Calculated properties

hexagonal Er3BeCrS7 (P63), for T = 300 K by DFT (r2SCAN) → κph 1.7 W/m-K, monoisotopic lattice thermal conductivity 1.7 W/m-K, lattice thermal conductivity κL for 100 nm grains 1.3 W/m-K, phonon thermal diffusivity 0.91 mm²/s, CV/V 1.88 MJ/(m³ K), mode-heat-capacity-weighted average anharmonic linewidth as a percentage of frequency 1.8
cubic Sr2CuBi (Fm-3m) by DFT (PBEsol) → mean atomic volume 30.0 A^3/atom
orthorhombic CaYNiS3 (Cmcm) by DFT (r2SCAN) (remark: elastically unstable) → elastic modulus c11 135 GPa, elastic modulus c12 40.1 GPa, elastic modulus c13 31.3 GPa, elastic modulus c22 90.8 GPa, elastic modulus c23 37.4 GPa, elastic modulus c33 109 GPa
rhombohedral Li4FeH6 (R-3c) by r²SCAN+rVV10 → B0 38 GPa